DFT results

HfPd9Cu2 in P4/mmm / r²SCAN / Im ε_inter at ħω = 0.5 eV: 122 / Im ε_inter at ħω = 0.75 eV: 69 / Im ε_inter at ħω = 1 eV: 44 / Im ε_inter at ħω = 1.25 eV: 34 / Im ε_inter at ħω = 1.5 eV: 28 / Im ε_inter at ħω = 2 eV: 19
La₂RuAuC in P4/mmm, #123 / r²SCAN / Im ε_inter at ħω = 0.5 eV: 7.9 / Im ε_inter at ħω = 0.75 eV: 12 / Im ε_inter at ħω = 1 eV: 20 / Im ε_inter at ħω = 1.25 eV: 28 / Im ε_inter at ħω = 1.5 eV: 28 / Im ε_inter at ħω = 2 eV: 17